Simulation summary

We ran DFT (r2SCAN) on takedaite (Ca3B2O6) and found that its cell volume (hexagonal axes, 66 atoms) is 758.3 Å³ and its volume per atom is 11.49 Å³.

When B2 MoW is calculated with DFT (PBE), the cell volume is 31.97 Å³ and the number of formula units Z is 1.

We ran DFT (r2SCAN) on GaPt3 (P4/mbm, No. 127) and found that its cell volume (16 atoms) is 239.4 Å³.

When Cs2CrPu2Se6 (C2/m) is calculated with r2SCAN+rVV10, the volume of the unit cell is 718.1 Å³ and the number of formula units Z is 2.

When Ni2PdFe2Mn (Pmmm, No. 47) is calculated with DFT (PBEsol), the conventional cell volume is 69.83 Å³ and the number of atoms in the cell is 6.

When AlYGeO5 (Pbam, No. 55) is calculated with DFT (r2SCAN), the cell volume is 338.2 Å³ and the number of atoms in the cell is 32.

When W3Te (Pm-3n) is calculated with DFT (r2SCAN), the unit cell volume (8 atoms) is 135.8 Å³.

We ran DFT (LDA) on Ba (I4/mmm, No. 139) and found that its unit cell volume (2 atoms) is 100.5 Å³.

When SrAgZnGa (Cm) is calculated with hybrid DFT (HSE06), the unit-cell volume is 196.0 Å³ and the number of atoms in the cell is 8.

We ran rev-vdW-DF2 on SnTiTe4 (P3m1, No. 156) and found that its unit cell volume (6 atoms) is 179.0 Å³.

We ran MACE-MPA-0 (machine-learned potential) on MnCoNi6 (Pmm2) and found that its unit cell volume (Z = 1) is 89.29 Å³.

We ran SevenNet-0 (machine-learned potential) on AlIrTh (P-62m, No. 189) and found that its unit cell volume (9 atoms) is 187.8 Å³ and its volume per atom is 20.87 Å³.

When VNaF6 (C2/m, No. 12) is calculated with DFT (r2SCAN), the volume of the unit cell (Z = 2) is 248.8 Å³ and the volume per atom is 15.55 Å³.

We ran DFT (PBEsol) on SnHfW2Se8 (C2/m, No. 12) and found that its cell volume V is 560.9 Å³ and its number of atoms in the cell is 24.

When ZnSc2SiO6 (P-6m2, No. 187) is calculated with rigid-ion Morse (force field), the volume of the unit cell (Z = 1) is 111.6 Å³.

We ran DFT (PBEsol) on CoAg2SnTe4 (I-42m) (remark: not the ground state) and found that its volume of the conventional unit cell is 474.2 Å³ and its number of formula units Z is 2.

We ran r2SCAN+U on In2ScFeO6 (R3, No. 146) and found that its conventional cell volume (hexagonal axes) is 354.3 Å³, its number of atoms in the cell is 30 and its volume per atom is 11.81 Å³.

When PtFeHfSi2 (I-4m2, No. 119) is calculated with PET-OMat-S (machine-learned potential), the cell volume (Z = 2) is 147.3 Å³.

We ran r2SCAN+rVV10 on C6H14S2Te (P-1) and found that its unit cell volume (Z = 2) is 485.3 Å³.

When SnAl2MgO6 (P-3m1, No. 164) is calculated with r2SCAN+D3(BJ), the unit cell volume is 110.2 Å³ and the number of atoms in the cell is 10.

We ran DFT (PBEsol) on SnHfTe4 (P-4m2, No. 115) and found that its volume of the unit cell is 182.9 Å³ and its number of formula units Z is 1.

We ran DFT (r2SCAN) on ordered Ga0.6Al0.4P (I-4m2, No. 119) and found that its conventional cell volume (20 atoms) is 407.7 Å³.

We ran r2SCAN+U+rVV10 on MoTlCs2Br6 (Fm-3m, No. 225) and found that its unit cell volume is 1475 Å³ and its number of atoms in the cell is 40.

When ThSiC2 (I-42d, No. 122) is calculated with DFT (r2SCAN), the conventional cell volume is 224.2 Å³ and the number of atoms in the cell is 16.

When Mn3Si (Pm-3m) is calculated with TM, the conventional cell volume is 44.70 Å³ and the number of formula units Z is 1.

We ran PBE+U on Ga3RuGd (Pm-3m, No. 221) and found that its unit cell volume (15 atoms) is 271.5 Å³.

When SnCdAg2S4 (I-42m, No. 121) is calculated with hybrid DFT (HSE06), the unit cell volume (16 atoms) is 396.5 Å³.

We ran DFT (r2SCAN) on TiZrSc2YN5 (R3m, No. 160) and found that its unit cell volume (hexagonal axes) is 350.4 Å³, its number of formula units Z is 3 and its volume per atom is 11.68 Å³.

We ran SevenNet-0 (machine-learned potential) on AuPbF5 (P-1, No. 2) (remark: doubtful: it relaxed to a cell whose proportions differ from the given one's by over 8%) and found that its unit cell volume (Z = 1) is 160.8 Å³ and its volume per atom is 22.97 Å³.

We ran DFT (PBEsol) on NiFe5 (Cmmm, No. 65) and found that its cell volume is 130.0 Å³ and its number of formula units Z is 2.

We ran hybrid DFT (HSE06) on NpYSb2 (P4/mmm, No. 123) (remark: doubtful: the cell isn't fully relaxed) and found that its conventional cell volume (4 atoms) is 121.0 Å³.

We ran HSE12 on PdAu2Cr (P4/mmm, No. 123) and found that its unit cell volume (Z = 1) is 65.78 Å³.